Calculated properties

Q: What does r2SCAN give for CaCu4Al2 in I4/mmm?
A: The Vzz at the Ca nucleus is -0.52 ×10²¹ V/m², the ηQ(Ca) is 0.00, the modulus of the calcium nuclear quadrupole coupling e²Qq/h is 0.513 MHz, the max. NQR freq. (Ca) is 0.110 MHz, the Vzz at the Cu nucleus is 2.05 ×10²¹ V/m² and the ηQ(Cu) is 0.17.

Task: estimate the r2SCAN result for orthorhombic CuIrLa2Ge4 in #38.
Answer: Vzz at the Cu nucleus -0.43 ×10²¹ V/m², ηQ(Cu) 0.60, modulus of the copper nuclear quadrupole coupling e²Qq/h 2.31 MHz and max. NQR freq. (Cu) 1.22 MHz

Q: What does r²SCAN+rVV10 give for KHgI3·H2O in Pna21?
A: The Vzz at the K nucleus is -2.26 ×10²¹ V/m², the ηQ(K) is 0.71, the modulus of the potassium nuclear quadrupole coupling e²Qq/h is 3.29 MHz, the max. NQR freq. (K) is 1.78 MHz, the Vzz at the O nucleus is -15.0 ×10²¹ V/m² and the ηQ(O) is 0.81.

Task: estimate the r²SCAN+rVV10 result for trigonal AgRbSbCl6 in #149.
Answer: Vzz at the Rb nucleus -1.52 ×10²¹ V/m², ηQ(Rb) 0.00, modulus of the rubidium nuclear quadrupole coupling e²Qq/h 4.91 MHz, max. NQR freq. (Rb) 2.46 MHz, Vzz at the Ag nucleus 2.16 ×10²¹ V/m² and ηQ(Ag) 0.00

Task: estimate the r2SCAN result for rhombohedral Y2Ba9Si6O24 in #148.
Answer: Vzz at the Y nucleus -2.41 ×10²¹ V/m², ηQ(Y) 0.00, Vzz at the Si nucleus -2.84 ×10²¹ V/m² and ηQ(Si) 0.43

Task: estimate the r²SCAN+rVV10 result for tetragonal SnMgRb2Se4 in #121.
Answer: Vzz at the Rb nucleus 5.67 ×10²¹ V/m², ηQ(Rb) 0.14, modulus of the rubidium nuclear quadrupole coupling e²Qq/h 18.3 MHz, max. NQR freq. (Rb) 9.18 MHz, Vzz at the Mg nucleus -0.82 ×10²¹ V/m² and ηQ(Mg) 0.00

Task: estimate the r2SCAN result for rhombohedral YBiB2O6 in #148.
Answer: Vzz at the Y nucleus -4.99 ×10²¹ V/m², ηQ(Y) 0.00, Vzz at the Bi nucleus -6.82 ×10²¹ V/m², ηQ(Bi) 0.00, modulus of the bismuth nuclear quadrupole coupling e²Qq/h 69.6 MHz and max. NQR freq. (Bi) 11.6 MHz

Task: estimate the r²SCAN+rVV10 result for Cs2MgCrS4 in Fddd.
Answer: Vzz at the Cs nucleus 8.53 ×10²¹ V/m², ηQ(Cs) 0.69, modulus of the cesium nuclear quadrupole coupling e²Qq/h 0.707 MHz, max. NQR freq. (Cs) 0.144 MHz, Vzz at the Mg nucleus -1.38 ×10²¹ V/m² and ηQ(Mg) 0.18

Q: What does r2SCAN give for orthorhombic ZnIrTa in #63?
A: The Vzz at the Ta nucleus is 10.8 ×10²¹ V/m², the modulus of the tantalum nuclear quadrupole coupling e²Qq/h is 825 MHz, the max. NQR freq. (Ta) is 177 MHz, the Vzz at the Zn nucleus is 9.02 ×10²¹ V/m² and the ηQ(Zn) is 0.01.

Q: What does r²SCAN+U give for K3VSi2O7 in Cmcm?
A: The Vzz at the V nucleus is -7.80 ×10²¹ V/m², the ηQ(V) is 0.09, the modulus of the vanadium nuclear quadrupole coupling e²Qq/h is 9.81 MHz, the max. NQR freq. (V) is 2.10 MHz, the Vzz at the Si nucleus is 2.52 ×10²¹ V/m² and the ηQ(Si) is 0.48.

Q: What does r2SCAN give for tetragonal Ti5S4 in #87?
A: The Vzz at the S nucleus is 1.21 ×10²¹ V/m², the ηQ(S) is 0.38, the modulus of the sulfur nuclear quadrupole coupling e²Qq/h is 2.03 MHz and the max. NQR freq. (S) is 1.04 MHz.

Task: estimate the r2SCAN result for orthorhombic In4PdMg in #63.
Answer: Vzz at the Mg nucleus 1.79 ×10²¹ V/m², ηQ(Mg) 0.26, modulus of the magnesium nuclear quadrupole coupling e²Qq/h 8.62 MHz, max. NQR freq. (Mg) 2.55 MHz, Vzz at the Pd nucleus -1.63 ×10²¹ V/m² and ηQ(Pd) 0.46